Computed values

Crystal; Space group; Method; Remark; Result
orthorhombic MnNiP; Pnma; r2SCAN; metallic, and in good metals electrons carry most of the heat; "bulk over shear modulus 1.81; longitudinal sound speed 5.96 km/s; transverse sound speed 3.36 km/s; mean sound speed 3.74 km/s; Debye temperature 488 K; minimum lattice thermal conductivity 1.4 W/(m K)"
orthorhombic Na4SrCl6; Cmcm; r2SCAN; -; mean electron effective mass 0.51 m_e